AgI [No. 216] / vdW-DF / calculated energy gap 1.5 eV; vs measured: band gap = 2.8 eV (zincblende)
Al₂PAs [No. 156], under biaxial strain of +2.4% in the (0001) plane / PBEsol / bulk modulus B0 68 GPa
InCrHf₂Se₆ [No. 148] / HSE06 / calculated minimum direct band gap 1.57 eV
Mg₃NiPt₂Sn₃ [No. 156] / r2SCAN / formation energy from the elements -0.5 eV per atom
Sr₇CaSi₄S₁₆ [No. 1] / r2SCAN / volumetric mass density 3.10 g cm⁻³ / E_hull (compound itself excluded from the hull) 3 meV per atom / cohesion energy 4.69 eV per atom
L12 PtCu₃, uniaxially strained by +1.2% along [001] / LDA / V/N 12 Å³ per atom
KBiCl₂F₆ [No. 194] / r2SCAN / volumetric mass density 3.52 g cm⁻³ / E_hull (compound itself excluded from the hull) 25 meV per atom / cohesion energy 3.01 eV per atom
gamma-MoC, uniaxially strained by -1.5% along [112̄0] / PBE / V/N 10 Å³ per atom
Sr₂MgTeO₆ [No. 87] / AFQMC on cohesion (against r2SCAN) / cohesive energy correction ΔE_coh from AFQMC -0.07 eV per atom
cubic ZrO₂ [No. 225] / PBE / calculated energy gap 3.3 eV; vs measured: band gap = 5.7 eV (cubic)
CeP₅ [No. 11] / r2SCAN (remark: the magnetic order is undecided) / maximum local magnetic moment 0.95 Bohr magnetons / magnetization 0.09 T / energy change from FM to the most stable non-FM ordering -4 meV per magnetic atom
NaMoO₂ [No. 166] / PBEsol / density of states within about 0.2 eV of the Fermi energy 0.267 states/eV per atom / mean magnitude of the group velocity on the Fermi surface 6.503 10⁵ m/s / Hill shear modulus 99.29 GPa / Hill-averaged Young's modulus 249.1 GPa / c11 338.4 GPa / c12 101.0 GPa
LuScAl2O6 [P21/c] / MACE-MPA-0 (machine-learned potential) / Hill shear modulus 66.61 GPa / Hill-averaged Young's modulus 173.4 GPa
Mo₇MnC₄ [No. 1] / r2SCAN / maximum local magnetic moment 2.98 Bohr magnetons / magnetization 0.00 T / absolute value of the spin polarization at EF 0.0 % / energy change from FM to the most stable non-FM ordering -15 meV per magnetic atom
AlGa₃P₄ [No. 215] / PBEsol / formation energy from the elements -0.4 eV per atom
CsZn₄SbP₂ [No. 166] / r2SCAN / volumetric mass density 5.09 g cm⁻³ / E_hull (compound itself excluded from the hull) 50 meV per atom / cohesion energy 2.30 eV per atom / electronic density of states at the Fermi level N(EF) 0.075 per eV per atom
NaAgMoO₄ [No. 74] / r2SCAN / net magnetic moment μ 0.0 μ_B/atom
ThBiSb [No. 129] / r2SCAN+rVV10 / formation energy from the elements -0.8 eV per atom
antiperovskite Li₃HSe / the Bethe-Salpeter equation (on r2SCAN's bands) / BSE-calculated electron–hole binding energy of the lowest-lying spin-singlet exciton 0.500 eV / energy separation from S1 to the first bright excitonic state 0.000 meV / energy difference ΔE between the first non-dark singlet state and the lowest singlet state 0.000 meV / total oscillator strength density of the lowest-lying bright exciton 45.04 per nm³ / oscillator strength f of the lowest-energy bright exciton, maximized over light polarization 45.0 per nm³ / E(S1) − E(T1) 213.6 meV
CaAgN [No. 70] / r2SCAN+rVV10 / volumetric mass density 5.51 g cm⁻³ / cohesion energy 3.81 eV per atom
KNaMg₂H₃F₃ [No. 155] / r2SCAN / calculated minimum direct band gap 5.22 eV
ThBi₂ [No. 129] / r2SCAN+rVV10 / volumetric mass density 11.34 g cm⁻³ / E_hull (compound itself excluded from the hull) -56 meV per atom / cohesion energy 4.51 eV per atom / electronic density of states at the Fermi level N(EF) 0.35 per eV per atom
KPt₂Ge₂ [No. 139] / PBE / V/N 23 Å³ per atom
CeSF [No. 129] / r2SCAN / degree of elongation of the equilibrium particle shape 1 / flatness of the Wulff construction 1.21 / average surface energy of the equilibrium crystal shape 0.70 J m-2 / energy of formation of a 5 nm nanocrystal -3.253 eV per atom